Calculated properties

We ran r2SCAN meta-GGA on perovskite SrTaO2N (remark: has imaginary modes) and found that its high-frequency relative permittivity is 7.28, its RI is 2.70, its optical birefringence is 0.825, its optical reflectivity at photon energies below Eg is 0.211, its electronic dipole polarizability is 10.5 Å³ per formula unit and its maximum polar-mode LO frequency ωLO is 798 cm⁻¹.

We ran r2SCAN meta-GGA on Pd8SnGe2 (space group C2/m, #12) and found that its calculated E_gap with SO coupling is 0.00 eV.

We ran r2SCAN meta-GGA on La2IrPd (space group Amm2) and found that its La 5d partial density of states at the Fermi level per eV per La atom is 0.64, its La 4f partial density of states at the Fermi level per eV per La atom is 0.060, its Ir 5d partial density of states at the Fermi level per eV per Ir atom is 0.19 and its Pd 4d partial density of states at the Fermi level per eV per Pd atom is 0.067.

We ran r2SCAN meta-GGA on NaCaAlSi2O7 (space group P21, #4) and found that its energy above the convex hull is 1 meV/atom, its cohesive energy is 6.10 eV/atom and its D_calc is 2.92 g/cm^3. As measured, NaCaAlSi2O7 (melilite, P-421m) has a density of 2.912 g/cm³ (X-ray).